Computed values

[r²SCAN] HfPt in Pnma, No. 62: E above hull = 20 meV/atom, E_coh per atom = 7.22 eV atom⁻¹, total DOS at the Fermi energy = 0.59 per eV per atom, bare electronic specific heat coefficient γ = 2.80 mJ/(mol K²), ρ = 16.64 g/cm³, ΔEf with SOC = -1.202 eV atom⁻¹ [experimental value: HfPt (phase not stated): formation enthalpy = -226.7 kJ/mol, or -1.175 eV/atom (crystal structure not reported)]
[r²SCAN] NiPdAs in P-62m, No. 189: E above hull = 27 meV/atom, E_coh per atom = 4.18 eV atom⁻¹, total DOS at the Fermi energy = 0.62 per eV per atom, bare electronic specific heat coefficient γ = 4.41 mJ/(mol K²), ρ = 9.64 g/cm³ [experimental value: NiPdAs (majakite): density = 10.42 g/cm³ (X-ray density)]
[r²SCAN] Zr2Pd3Ga4 in Cmce: E above hull = 37 meV/atom, E_coh per atom = 4.59 eV atom⁻¹, total DOS at the Fermi energy = 0.58 per eV per atom, bare electronic specific heat coefficient γ = 12.42 mJ/(mol K²), ρ = 8.67 g/cm³
[r²SCAN] CaNi5Ga2 in Immm, No. 71: E above hull = 122 meV/atom, E_coh per atom = 4.11 eV atom⁻¹, total DOS at the Fermi energy = 0.41 per eV per atom, bare electronic specific heat coefficient γ = 7.84 mJ/(mol K²), ρ = 7.02 g/cm³
[r2SCAN+rVV10] GaTi4Te8 in F-43m, No. 216: E above hull = 13 meV/atom, E_coh per atom = 4.06 eV atom⁻¹, total DOS at the Fermi energy = 0.14 per eV per atom, bare electronic specific heat coefficient γ = 4.3 mJ/(mol K²), ρ = 5.99 g/cm³, ΔEf with SOC = -0.765 eV atom⁻¹
[r²SCAN] La3ScIn2 in Cmmm, No. 65: E above hull = 71 meV/atom, E_coh per atom = 3.86 eV atom⁻¹, total DOS at the Fermi energy = 0.89 per eV per atom, bare electronic specific heat coefficient γ = 12.66 mJ/(mol K²), ρ = 6.22 g/cm³
[r²SCAN] Tb2Co3Si5 in C2/c, No. 15: E above hull = 0.0 meV/atom, total DOS at the Fermi energy = 0.32 per eV per atom, bare electronic specific heat coefficient γ = 7.6 mJ/(mol K²), ρ = 7.19 g/cm³, total magnetic moment without the 4f contribution = 0.00 μB per formula unit
[r2SCAN+U] Fe3Sb(PO4)6 in R3, No. 146: E above hull = 121 meV/atom, total DOS at the Fermi energy = 0.22 per eV per atom, bare electronic specific heat coefficient γ = 17.7 mJ/(mol K²), ρ = 3.17 g/cm³, ΔEf with SOC = -1.960 eV atom⁻¹